First-principles data

Within optB86b-vdW, Pt3Sb2 (Ibam) is found to have a conventional cell volume (Z = 4) of 387.8 Å³.